Crystal, Method, Remark, Result
fcc platinum(100) deposited on tetragonal BaHfN2(001), r²SCAN+rVV10, this method failed a lab check: work of separation, work of separation 2.16 J/m²
δ-Ni2Si(001) deposited on orthorhombic dicalcium stannide (100), r²SCAN+rVV10, this method failed a lab check: work of separation, work of separation 2.04 J/m²
CuAu(101)/Zr-terminated aluminium diboride-type zirconium diboride (0001) interface, r²SCAN+rVV10, -, work of separation 3.95 J/m²; work of adhesion (at most twice the metal's surface energy) 2.81 J/m²; contact angle 0 degrees; spacing 2.29 Å
P21/c NdS2(100) on Fddd Ag2SeO4(011), r²SCAN+rVV10, -, work of separation 0.969 J/m²; shortest distance across 2.38 Å; interface dipole 0.464 eV
body-centered tetragonal indium(101) deposited on hexagonal Pm(0001), r²SCAN+rVV10, -, work of separation 2.19 J/m²; shortest distance across 3.20 Å; contact potential 0.579 eV
orthorhombic LiC(011) deposited on ferroelectric orthorhombic zirconia(100), r²SCAN+rVV10, -, work of separation 1.13 J/m²; shortest distance across 1.81 Å; interface dipole -1.53 eV
cubic niobium-tin(111) deposited on tetragonal tantalum dioxide (100), r²SCAN+rVV10, -, work of separation 2.21 J/m²; shortest distance across 2.02 Å; contact potential -0.80 eV
rhombohedral HgIn(01-12) deposited on hexagonal niobium nitride (10-10), r²SCAN+rVV10, -, work of separation 1.21 J/m²; shortest distance across 2.34 Å; contact potential -1.53 eV
gold(111)/rutile-type tin dioxide (101) interface, r²SCAN+rVV10, this method failed a lab check: a work of adhesion's change between two substrates, work of separation 1.03 J/m²; work of adhesion (at most twice the metal's surface energy) 1.03 J/m²; contact angle 99 degrees
hexagonal molybdenum mononitride (10-10) deposited on hexagonal tantalum disilicide (0001), r²SCAN+rVV10, -, work of separation 3.63 J/m²; shortest distance across 1.79 Å
platinum(001)/zirconia(210) (polar orthorhombic hafnia type) interface, r²SCAN+rVV10, this method failed a lab check: a work of adhesion's change between two substrates, work of separation 1.76 J/m²; work of adhesion (at most twice the metal's surface energy) 1.76 J/m²; contact angle 107 degrees
"Pm-3m Pd3Sn(111) on Fm-3m Cu(111), fit 2", r²SCAN+rVV10, -, work of separation 2.91 J/m²; shortest distance across 2.44 Å; contact potential -0.273 eV
α-Al(100) deposited on rock-salt lithium fluoride (100), r²SCAN+rVV10, this method failed a lab check: work of separation, work of separation 0.295 J/m²
fcc gold(111) deposited on orthorhombic silver copper sulfide (001), r²SCAN+rVV10, this method failed a lab check: work of separation, work of separation 1.77 J/m²
face-centered cubic silver(111) deposited on rhombohedral PdCoO2(0001), r²SCAN+rVV10, -, work of separation 3.56 J/m²; shortest distance across 2.79 Å; contact potential 0.07 eV
orthorhombic thorium diselenide (101) deposited on trigonal tellurium(10-10), r²SCAN+rVV10, -, work of separation 0.33 J/m²; shortest distance across 3.15 Å; interface dipole 0.51 eV
"hexagonal magnesium(0001) deposited on trigonal lanthanum oxyselenide (0001), coincidence cell 3", r²SCAN+rVV10, this method failed a lab check: work of separation, work of separation 0.657 J/m²
hexagonal Zr5Si3(10-10) deposited on cubic antiperovskite Ca3PN(110), r²SCAN+rVV10, this method failed a lab check: work of separation, work of separation 1.51 J/m²
hexagonal tantalum diboride (10-12) deposited on bcc molybdenum(100), r²SCAN+rVV10, -, work of separation 5.77 J/m²; shortest distance across 2.33 Å; contact potential 0.207 eV
"cubic LaNi2(111) deposited on cubic aluminum antimonide (111)A, coincidence cell 3", r²SCAN+rVV10, this method failed a lab check: work of separation, work of separation 2.10 J/m²
tetragonal InGaSb2(100) [zincblende (110)] deposited on trirutile magnesium antimonate (100), r²SCAN+rVV10, -, work of separation 0.98 J/m²; shortest distance across 1.89 Å; interface dipole -1.47 eV
cubic SiC2N4(110) deposited on cubic germanium(110), r²SCAN+rVV10, -, work of separation 1.23 J/m²; shortest distance across 1.93 Å; interface dipole 0.98 eV
"cubic yttrium hexaboride (110) deposited on trigonal Zr5Te6(11-20), coincidence cell 2", r²SCAN+rVV10, -, work of separation 2.11 J/m²; shortest distance across 2.30 Å; contact potential 1.82 eV
cubic TbHg(111) deposited on α-Ga(100), r²SCAN+rVV10, -, work of separation 2.22 J/m²; shortest distance across 2.90 Å; contact potential -1.76 eV
hexagonal Ru7B3(11-20) deposited on orthorhombic indium(I) bromide (110), r²SCAN+rVV10, this method failed a lab check: work of separation, work of separation 1.60 J/m²
2L-NbCrSe5, r²SCAN+rVV10, this method failed a lab check: work of separation, work of separation 0.435 J/m²
cubic gallium phosphide (100) deposited on orthorhombic antimony selenide (100), r²SCAN+rVV10, -, work of separation 0.89 J/m²; shortest distance across 2.39 Å; interface dipole 0.81 eV
rhombohedral nickel subsulfide (10-11) deposited on orthorhombic diniobium carbide (011), r²SCAN+rVV10, -, work of separation 3.29 J/m²; shortest distance across 1.92 Å; contact potential 0.83 eV
cubic niobium nitride (100) deposited on ε-ZnO2H2(001), r²SCAN+rVV10, this method failed a lab check: work of separation, work of separation 1.01 J/m²
trigonal tantalum hemicarbide (01-11) deposited on zinc-blende beryllium telluride (110), r²SCAN+rVV10, this method failed a lab check: work of separation, work of separation 1.66 J/m²
"fcc platinum(100) deposited on hexagonal indium nitride (10-10), coincidence cell 3", r²SCAN+rVV10, this method failed a lab check: work of separation, work of separation 2.83 J/m²
hexagonal molybdenum ditelluride (0001) deposited on chalcopyrite silver aluminum telluride (101), r²SCAN+rVV10, -, work of separation 0.22 J/m²; shortest distance across 3.36 Å; interface dipole -0.12 eV